Simulation summary

r2SCAN+SOC predicts that holes in Ba5Bi2OTe (P4/mmm) (remark: The undoped crystal's own electrons and holes change the coefficient by 10 μV/K or more up to 10¹⁸ per cm³ at 600 K and up to 10¹⁹ at 900 K, and the second set's often at heavier doping and lower temperature too. Those values hang on the gap, and on giving electrons and holes the same relaxation time. r2SCAN usually makes a gap too narrow) has an absolute Seebeck coefficient S(T = 300 K) at doping level N = 1e+18 cm⁻³ of 326 μV K⁻¹, an absolute Seebeck coefficient S(T = 300 K) at doping level N = 1e+19 cm⁻³ of 148 μV K⁻¹ and an absolute Seebeck coefficient S(T = 300 K) at doping level N = 1e+20 cm⁻³ of 28 μV K⁻¹.
r2SCAN gives Pd5Sb (Cmmm) an unscreened Drude plasma energy of 4.58 eV, a minimum unscreened plasma energy over polarizations of 4.24 eV, a −ε′/ε″ (633 nm) of 0.37, a solar absorptance α$_{s}$ (opaque) of 35 %, a luminous transmittance of a 10 nm thick film of 23 % and a width of the hyperbolic frequency range of 0.00 eV.
r2SCAN predicts that SrTaO3 (Imma) has a Ta–O nearest-neighbor distance of 2.02 Å and a Sr–O nearest-neighbor distance of 2.69 Å.
r2SCAN+rVV10 predicts that CsBBr3 (Pnnm) has an energy above the hull (EAH) of 5 meV atom⁻¹, a cohesion energy of 3.50 eV/atom and a density of 4.20 g cm⁻³.
r2SCAN predicts that RbPSSe2 (Immm) has a heat of formation of -0.71 eV/atom.
r2SCAN gives trigonal CsTlIrF$_{6}$ (P312, trigonal) a V$_{zz}$(F) of 15.5 ×10²¹ V/m².
r2SCAN gives the a-ZrO$_{2}$–largely disordered CaPt interface, with 2 interfacial O atoms per nm² (remark: a learned potential made the glass) a work function of the separated electrode of 3.212 eV and a rigid work of separation of 3.368 J m-2.
r2SCAN predicts that filled skutterudite CeRu4As12 (T = 600 K) has a phonon frequency at 50% of cumulative κ$_{lat}$ (grain size 100 nm) of 92 cm⁻¹ and a phonon frequency at 90% of cumulative κ$_{lat}$ (grain size 100 nm) of 189 cm⁻¹.
r2SCAN+rVV10 gives monoclinic C$_{10}$H$_{10}$Cl$_{2}$ (P2$_{1}$, monoclinic) a density-of-states mass of conduction electrons of 9.6 m_0, a N$_{c}$ at 300 K of 7.5e+20 per cm³, a gap to the next-higher conduction band of 0.00 eV, an effective mass of holes of 4.7 m_0, a m$_{h}$* (DOS) of 4.8 m_0 and a 300 K effective density of valence-band states N$_{V}$ of 2.7e+20 per cm³.
r2SCAN+U gives monoclinic SrWF$_{5}$ (C2/c, monoclinic) a specific heat at constant volume at 298 K of 0.416 J/(g K).
r2SCAN predicts that monoclinic Fe$_{2}$Pd$_{5}$Pt$_{4}$ (P2/m, monoclinic) has a Fe–Pd nearest-neighbor distance of 2.56 Å, a Fe–Pt nearest-neighbor distance of 2.59 Å and a nearest-neighbour Pd–Pd distance of 2.72 Å.
r2SCAN+rVV10 gives rhombohedral AgSb$_{3}$ (R$\bar{3}$m, rhombohedral) an average energy of a set of vacancies of 0.67 eV.